- As2Se2S (C2/m): r²SCAN+rVV10 vibrational Helmholtz free energy at 50 K 27 meV per atom, vibrational Helmholtz free energy at 100 K 22 meV per atom, vibrational Helmholtz free energy at 298 K -35 meV per atom, vibrational Helmholtz free energy at 600 K -182 meV per atom, vibrational Helmholtz free energy at 1000 K -437 meV per atom
- KBa4Sb3O (I4/mcm): r²SCAN+rVV10 vibrational Helmholtz free energy at 50 K 19 meV per atom, vibrational Helmholtz free energy at 100 K 11 meV per atom, vibrational Helmholtz free energy at 200 K -18 meV per atom, vibrational Helmholtz free energy at 298 K -60 meV per atom, vibrational Helmholtz free energy at 600 K -231 meV per atom, vibrational Helmholtz free energy at 1000 K -517 meV per atom
- PbFCl-type BaClF: r2SCAN vibrational Helmholtz free energy at 50 K 28 meV per atom, vibrational Helmholtz free energy at 100 K 24 meV per atom, vibrational Helmholtz free energy at 200 K 3 meV per atom, vibrational Helmholtz free energy at 298 K -29 meV per atom, vibrational Helmholtz free energy at 600 K -169 meV per atom, vibrational Helmholtz free energy at 1000 K -416 meV per atom
- AgMgGaSe3 (Cm): r²SCAN+rVV10 vibrational Helmholtz free energy at 50 K 28 meV per atom, vibrational Helmholtz free energy at 100 K 22 meV per atom, vibrational Helmholtz free energy at 200 K -2 meV per atom, vibrational Helmholtz free energy at 298 K -36 meV per atom, vibrational Helmholtz free energy at 600 K -185 meV per atom, vibrational Helmholtz free energy at 1000 K -442 meV per atom
- Ca4VF10 (C2/m): r²SCAN+U vibrational Helmholtz free energy at 50 K 48 meV per atom, vibrational Helmholtz free energy at 100 K 47 meV per atom, vibrational Helmholtz free energy at 200 K 37 meV per atom, vibrational Helmholtz free energy at 298 K 18 meV per atom, vibrational Helmholtz free energy at 600 K -81 meV per atom, vibrational Helmholtz free energy at 1000 K -271 meV per atom
- NiUO4 (Imma): r²SCAN+U vibrational Helmholtz free energy at 50 K 60 meV per atom, vibrational Helmholtz free energy at 100 K 58 meV per atom, vibrational Helmholtz free energy at 200 K 48 meV per atom, vibrational Helmholtz free energy at 298 K 30 meV per atom, vibrational Helmholtz free energy at 600 K -64 meV per atom, vibrational Helmholtz free energy at 1000 K -244 meV per atom
- ZrVO4 (P2/c): r²SCAN+U vibrational Helmholtz free energy at 50 K 74 meV per atom, vibrational Helmholtz free energy at 100 K 73 meV per atom, vibrational Helmholtz free energy at 200 K 67 meV per atom, vibrational Helmholtz free energy at 298 K 54 meV per atom, vibrational Helmholtz free energy at 600 K -20 meV per atom, vibrational Helmholtz free energy at 1000 K -173 meV per atom
- double perovskite Sr2TmRuO6: r2SCAN vibrational Helmholtz free energy at 50 K 57 meV per atom, vibrational Helmholtz free energy at 100 K 55 meV per atom, vibrational Helmholtz free energy at 200 K 43 meV per atom, vibrational Helmholtz free energy at 298 K 23 meV per atom, vibrational Helmholtz free energy at 600 K -76 meV per atom, vibrational Helmholtz free energy at 1000 K -264 meV per atom
- RhO(OH) (Pmn21): r2SCAN vibrational Helmholtz free energy at 50 K 132 meV per atom, vibrational Helmholtz free energy at 100 K 132 meV per atom, vibrational Helmholtz free energy at 200 K 128 meV per atom, vibrational Helmholtz free energy at 298 K 119 meV per atom, vibrational Helmholtz free energy at 600 K 66 meV per atom, vibrational Helmholtz free energy at 1000 K -50 meV per atom
- LiHoSe2 (R-3m): r2SCAN vibrational Helmholtz free energy at 50 K 25 meV per atom, vibrational Helmholtz free energy at 100 K 21 meV per atom, vibrational Helmholtz free energy at 200 K -2 meV per atom, vibrational Helmholtz free energy at 298 K -35 meV per atom, vibrational Helmholtz free energy at 600 K -182 meV per atom, vibrational Helmholtz free energy at 1000 K -436 meV per atom
- Ga3AlO6 (P-1): r2SCAN vibrational Helmholtz free energy at 50 K 78 meV per atom, vibrational Helmholtz free energy at 100 K 77 meV per atom, vibrational Helmholtz free energy at 200 K 71 meV per atom, vibrational Helmholtz free energy at 298 K 58 meV per atom, vibrational Helmholtz free energy at 600 K -14 meV per atom, vibrational Helmholtz free energy at 1000 K -164 meV per atom
- Cs2Zn3S4 (Ibam): r²SCAN+rVV10 vibrational Helmholtz free energy at 50 K 30 meV per atom, vibrational Helmholtz free energy at 100 K 25 meV per atom, vibrational Helmholtz free energy at 200 K 2 meV per atom, vibrational Helmholtz free energy at 298 K -30 meV per atom, vibrational Helmholtz free energy at 600 K -174 meV per atom, vibrational Helmholtz free energy at 1000 K -423 meV per atom